In4P3As (P3m1) was studied in PBEsol+D3, where its lowest optical phonon frequency at Γ (imaginary shown as negative) equals 36.16 cm^-1.
Within DFT-r2SCAN, InAl3PAs3 (Pmm2) (at 8 GPa) is found to have a lowest optical phonon frequency at Γ (imaginary shown as negative) of 51.53 cm^-1, an average high-frequency dielectric constant of 8.367 and a n∞ (orientational average) of 2.893.
Within DFT-PBEsol, delafossite AgAlO2 (R-3m, no. 166) (at p = 3 GPa) is found to have a lowest optical phonon frequency at Γ (imaginary shown as negative) of 98.13 cm^-1, a κl,avg (300 K) of 50.91 W/m-K, a κL perpendicular to c at room temperature of 54.87 W/m-K, a lattice thermal conductivity parallel to c (300 K) of 42.99 W/m-K and a Tr(κL)/3 at room temperature with zero isotopic mass variance of 51.56 W/m-K.
Within DFT-HSE06, ordered Si0.5Ge0.5 (P63mc, no. 186) (+0.5% equibiaxial strain in (10-10)) is found to have a lowest optical phonon frequency at Γ (imaginary shown as negative) of 68.36 cm^-1.
ScGaN2 (R-3m) (-2% uniaxial strain along [0001]) was studied in DFT-PBEsol, where its lowest optical phonon frequency at Γ (imaginary shown as negative) equals 145.9 cm^-1, its κl,avg (300 K) equals 12.69 W/m-K, its κL perpendicular to c at room temperature equals 13.44 W/m-K, its lattice thermal conductivity parallel to c (300 K) equals 11.18 W/m-K and its Tr(κL)/3 at room temperature with zero isotopic mass variance equals 12.78 W/m-K.
Within DFT-r2SCAN, BeMgZn2S4 (P-42m) (-0.5% biaxial strain in the (100) plane) is found to have a lowest optical phonon frequency at Γ (imaginary shown as negative) of 94.66 cm^-1, an average high-frequency dielectric constant of 4.885 and a n∞ (orientational average) of 2.210.
MoRu2Ni (P-6m2, no. 187) was studied in SevenNet-l3i5 (machine-learned potential), where its lowest optical phonon frequency at Γ (imaginary shown as negative) equals 55.32 cm^-1.
TaMo2AlB8 (P6/mmm, no. 191) was studied in DFT-PBEsol, where its lowest optical phonon frequency at Γ (imaginary shown as negative) equals 95.38 cm^-1, its phonon resistivity ρph perpendicular to c at room temperature equals 22.56 micro-ohm cm, its e-ph resistivity at room temperature (I ∥ c) equals 56.56 micro-ohm cm, its electron-phonon interaction constant lambda equals 0.650 and its mean free path of electrons at room temperature equals 4.453 nm.